Compound; Space group; Method; Result
hexagonal Hf3Mn2In3; P-62m; r2SCAN; "size of the spin moment per hafnium atom with spin-orbit interaction included 0.31 μ_B; size of the spin moment per manganese atom with spin-orbit interaction included 3.25 μ_B; spin contribution to the total magnetic moment with SOC 4.98 μB per formula unit"
Na2TlGdI6; C2; r2SCAN+rVV10; "size of the spin moment per gadolinium atom with spin-orbit interaction included 6.98 μ_B; spin contribution to the total magnetic moment with SOC 6.98 μB per formula unit"
Cs4Bi2MnCl12; R-3m; r2SCAN+U+rVV10; size of the spin moment per manganese atom with spin-orbit interaction included 4.45 μ_B
tetragonal Rh3IrPt12; P4/mmm; r2SCAN; size of the spin moment per rhodium atom with spin-orbit interaction included 0.21 μ_B
V4Cr3Pt; P4/mmm; r2SCAN; "size of the spin moment per vanadium atom with spin-orbit interaction included 1.25 μ_B; spin contribution to the total magnetic moment with SOC 0.17 μB per formula unit"
monoclinic PuBr2Cl6; C2/c; r2SCAN+rVV10; "size of the spin moment per plutonium atom with spin-orbit interaction included 3.62 μ_B; spin contribution to the total magnetic moment with SOC 3.85 μB per formula unit"
Rb3Co2PaO6; C2/m; r2SCAN+U; "size of the spin moment per cobalt atom with spin-orbit interaction included 2.64 μ_B; spin contribution to the total magnetic moment with SOC 5.99 μB per formula unit"
trigonal PuMg2Sb2; P-3m1; r2SCAN+rVV10; "size of the spin moment per plutonium atom with spin-orbit interaction included 5.22 μ_B; spin contribution to the total magnetic moment with SOC 5.83 μB per formula unit"
Hf10VSb5; I422; r2SCAN; size of the spin moment per vanadium atom with spin-orbit interaction included 1.25 μ_B
AmAsO4; I41/a; r2SCAN; size of the spin moment per americium atom with spin-orbit interaction included 5.36 μ_B
RbPb2VCl8; P2/m; r2SCAN+U+rVV10; size of the spin moment per vanadium atom with spin-orbit interaction included 1.76 μ_B
tetragonal TaNb2Fe5B2; P4/mbm; r2SCAN; "size of the spin moment per tantalum atom with spin-orbit interaction included 0.23 μ_B; spin contribution to the total magnetic moment with SOC 0.36 μB per formula unit"